Computed values

CdZn2S3 [No. 9], S antisite on the Zn site, under growth conditions most conducive to the defect, on the 4a site at (0.0, 0.25, 0.5) | r2SCAN with HSE06 band edges | ΔH_f (E_F = E_VBM + E_g/2): 2.31 eV
AgNiSbS3 [No. 19], interstitial H, in the growth limit that most favours this defect | r2SCAN with HSE06 band edges (remark: further charges may be stable) | ΔH_f (E_F = E_VBM + E_g/2): 1.20 eV
La2Cu2O2TeS [No. 99], F substituting for S, in the growth limit that most favours this defect | r2SCAN with HSE06 band edges | ΔH_f (E_F = E_VBM + E_g/2): 2.04 eV
HgCdTe2 [No. 156], Te antisite on the Hg site, in the growth limit that most favours this defect | r2SCAN+rVV10 with HSE06 band edges (remark: further charges may be stable) | ΔH_f (E_F = E_VBM + E_g/2): 1.32 eV
PbFCl-type NdSF, Mg substituting for Nd, in the growth limit that most favours this defect | r2SCAN with HSE06 band edges (remark: further charges may be stable) | ΔH_f (E_F = E_VBM + E_g/2): 1.66 eV
La2GeI2 [R-3m], B on Ge's site, in the growth that favours it most | r2SCAN+rVV10 with HSE06 band edges | ΔH_f (E_F = E_VBM + E_g/2): 2.34 eV
bismuth sesquioxide [No. 14], S substituting for O, site 4e, (x, y, z) = (0.07, 0.13, 0.82), μ limit with the lowest defect E_form | r2SCAN with HSE06 band edges (remark: further charges may be stable) | ΔH_f (E_F = E_VBM + E_g/2): 1.31 eV
RbAg3S2 [No. 12], Ba substituting for Rb, in the growth limit that most favours this defect | r2SCAN with HSE06 band edges | ΔH_f (E_F = E_VBM + E_g/2): 0.51 eV
AgBiP2Se6 [No. 148], I substituting for Se, Wyckoff position 18f (0.0, 0.37, 0.63), at the chemical potential limit most favorable to the defect | r2SCAN+rVV10 with HSE06 band edges (remark: further charges may be stable) | ΔH_f (E_F = E_VBM + E_g/2): 1.81 eV
CsHoCdTe3 [Cmcm], interstitial H, in the growth that favours it most | r2SCAN+rVV10 with HSE06 band edges (remark: further charges may be stable) | ΔH_f (E_F = E_VBM + E_g/2): 1.83 eV
Mg6ZrO8 [No. 225], missing Mg atom, in the growth limit that most favours this defect | r2SCAN with HSE06 band edges (remark: The perfect crystal gains by a distortion that a defect or a carrier set off in another calculation, so it is probably unstable at 0 K, and these numbers are for the undistorted form) | ΔH_f (E_F = E_VBM + E_g/2): -0.07 eV
Zn4Se3S [No. 215], interstitial H, in the growth limit that most favours this defect | r2SCAN with HSE06 band edges | ΔH_f (E_F = E_VBM + E_g/2): 1.83 eV
tetradymite Bi2Te2S, interstitial H, in the growth limit that most favours this defect | r2SCAN+rVV10 with HSE06 band edges | ΔH_f (E_F = E_VBM + E_g/2): 1.37 eV
cristobalite-type boron arsenate [No. 82], missing As atom, in the growth limit that most favours this defect | r2SCAN with HSE06 band edges (remark: further charges may be stable) | ΔH_f (E_F = E_VBM + E_g/2): 7.36 eV
DyMoO4Cl [No. 12], Mg substituting for Dy, in the growth limit that most favours this defect | r2SCAN with HSE06 band edges | ΔH_f (E_F = E_VBM + E_g/2): 1.43 eV
stannite-type CuZn2InSe4, N substituting for Se, in the growth limit that most favours this defect | r2SCAN with HSE06 band edges | ΔH_f (E_F = E_VBM + E_g/2): 2.62 eV
CsOH·3H2O [No. 14], Ca substituting for Cs, in the growth limit that most favours this defect | r2SCAN+rVV10 with HSE06 band edges | ΔH_f (E_F = E_VBM + E_g/2): 1.35 eV
AgCuCdGeSe4 [I-4], F on Se's site, in the growth that favours it most | r2SCAN+rVV10 with HSE06 band edges | ΔH_f (E_F = E_VBM + E_g/2): 1.26 eV
AgBi2Se3Cl [No. 11], missing Cl atom, in the growth limit that most favours this defect | r2SCAN+rVV10 with HSE06 band edges | ΔH_f (E_F = E_VBM + E_g/2): 0.66 eV
Ca5(BO3)3F [No. 8], Be substituting for B, 4b position, fractional coordinates 0.42, 0.3, 0.05, optimal growth conditions for forming the defect | r2SCAN with HSE06 band edges | ΔH_f (E_F = E_VBM + E_g/2): 0.04 eV
double perovskite Sr2InTaO6, Ta antisite on the In site, in the growth limit that most favours this defect | r2SCAN with HSE06 band edges (remark: further charges may be stable) | ΔH_f (E_F = E_VBM + E_g/2): -1.06 eV
ZnSiAsP [No. 9], missing As atom, in the growth limit that most favours this defect | r2SCAN with HSE06 band edges | ΔH_f (E_F = E_VBM + E_g/2): 2.59 eV
Sr3ScP3 [P21/c], interstitial P, in the growth that favours it most | r2SCAN+rVV10 with HSE06 band edges (remark: further charges may be stable) | ΔH_f (E_F = E_VBM + E_g/2): 1.85 eV
double perovskite La2MgGeO6, Mg antisite on the La site, in the growth limit that most favours this defect | r2SCAN with HSE06 band edges (remark: further charges may be stable) | ΔH_f (E_F = E_VBM + E_g/2): 0.79 eV